V4Mo3Ru (Pmmm, no. 47) | DFT-r2SCAN | Re ε_r at 633 nm wavelength -4.3 | imaginary part of the dielectric constant at a wavelength of 633 nm 34